{"formula": "lithium iodide (LiI)", "sg": "#186", "case": "+1.5% [11-20]/[0001] shear strain", "xc": "DFT-r2SCAN", "maximum first-shell bond length around iodine [angstrom]": 2.775}